Simulation summary

| Formula | Symmetry | Case | Functional | Remark | Result | experimental value |
|---|---|---|---|---|---|---|
| SnSi3 | #59 | - | SCAN0 | - | calculated smallest direct gap 1.792 eV | - |
| Cd3S2Te | Cm | +1.5% biaxial strain in the (001) plane | HSE06 | - | calculated smallest direct gap 1.397 eV; hole mass (harmonic mean over directions) 0.334 m_e; energy relative to the unstrained cell 3.118 meV/atom; mean in-plane stress, positive in tension 1.309 GPa | - |
| LaIn2BiTe4 | #10 | +1.2% biaxial strain in the (001) plane | HISS | doubtful: the gap is so narrow that the bands may be crossed or inverted | calculated smallest direct gap 0.993 eV | - |
| (11-20) Zn3S2Se surface | #156 | 5.8 Å film | r2SCAN | - | calculated smallest direct gap 2.793 eV | - |
| BaBi2HfO6 | R3 | on the lattice of SrBi2HfO6 | HSE06 | - | calculated smallest direct gap 4.133 eV; median energy of the optical transitions 7.951 eV | - |
| Sr4In6O12S | #217 | - | PBEsol+D3(BJ) | - | calculated smallest direct gap 1.584 eV | - |
| Rb2PbTe2 | Ibam | - | TPSS | - | calculated smallest direct gap 1.663 eV | - |
| MgHg2ZnTe4 | #156 | +2.25% shear strain between [11-20] and [0001] | GW (G0W0 from r²SCAN) | - | calculated smallest direct gap 0.841 eV | - |
| Sr2SnGeP4 | #82 | - | r2SCAN | - | calculated smallest direct gap 1.640 eV | - |
| CaInAsO | #186 | - | HSE06 | - | calculated smallest direct gap 1.587 eV; hole mass (harmonic mean over directions) 0.238 m_e | - |
| C3Se8 | #2 | - | Hartree-Fock | - | calculated smallest direct gap 7.839 eV | - |
| TiZr2S3Se3 | #156 | - | HSEsol | - | calculated smallest direct gap 0.965 eV | - |
| SiGe | #44 | at 1.5 GPa | HSE06 | - | calculated smallest direct gap 0.853 eV | - |
| HMgOF | #31 | - | QSGW | - | calculated smallest direct gap 10.32 eV | - |
| CS14 | #166 | - | HSE06+D3 | - | calculated smallest direct gap 3.775 eV; hole mass (harmonic mean over directions) 2.890 m_e | - |
| NiAs-type magnesium selenide | - | - | PBEsol | - | calculated smallest direct gap 2.370 eV | MgSe (zinc blende, F-43m): band gap 4.05 eV (300 K) |